1. CCdN2 (space group R-3m): derived from AMSET without the carriers' screening of phonons (r²SCAN's bands fitted to HSE06's, with spin-orbit coupling), and from the phonons' Boltzmann equation (r²SCAN) p-type zT_max at 900 K with κ_lat extrapolated from 300 K 0.569
2. Mg3Sb2 (space group I-42d), temperature: 300: derived from AMSET without the carriers' screening of phonons (r²SCAN's bands fitted to HSE06's, with spin-orbit coupling), and from the phonons' Boltzmann equation (r²SCAN) p-type zT_max at 900 K with κ_lat extrapolated from 300 K 0.66